| Compound | Space group | Theory | Result |
|---|---|---|---|
| NH4FeBP2O8(OH) | P21/c | r2SCAN+U | maximum spin moment within an atomic sphere 4.04 Bohr magnetons; average spin splitting in the highest 1 eV of occupied states 0.012 eV; average spin splitting in the lowest 1 eV of unoccupied states 0.001 eV; energy of the most stable non-altermagnetic spin configuration with respect to the most stable altermagnetic one 0.3 meV per magnetic atom |
| IrSbXeF12 | Cc | r2SCAN+rVV10 | maximum spin moment within an atomic sphere 0.85 Bohr magnetons; average spin splitting in the highest 1 eV of occupied states 0.001 eV; average spin splitting in the lowest 1 eV of unoccupied states 0.00 eV |
| SrY3Co | Pm-3m | DFT-r2SCAN | maximum spin moment within an atomic sphere 0.87 Bohr magnetons |
| LiTlPdF6 | P42nm | DFT-r2SCAN | maximum spin moment within an atomic sphere 1.42 Bohr magnetons; energy of the most stable non-altermagnetic spin configuration with respect to the most stable altermagnetic one -6.2 meV per magnetic atom |